Formula; Method; Remark; Calculated E_gap (excl. tail states) [eV]
amorphous As26Si5S69; HSE06; a learned potential made the glass; 2.963
amorphous As43Si9Te48; HSE06; a learned potential made the glass; 1.474
amorphous Ge₁₈Si₇Se₇₅ (at.%); HSE06; a learned potential made the glass; 2.593
amorphous Ge₈Si₂₀Te₇₂ (at.%); HSE06; a learned potential made the glass; 1.499
amorphous Si₇Sb₁₀Te₈₃ (at.%); HSE06; a learned potential made the glass; 1.196